Simulation summary

We ran HSE06 + spin-orbit coupling on Bi2Sn3Se6 (bismuth tin selenide) (R-3m) and found that its undoped conductivity over relaxation time (300 K) is 0.47 ×10¹⁸ per Ω m s, its undoped conductivity over relaxation time (600 K) is 2.3 ×10¹⁸ per Ω m s and its undoped conductivity over relaxation time (900 K) is 4.8 ×10¹⁸ per Ω m s.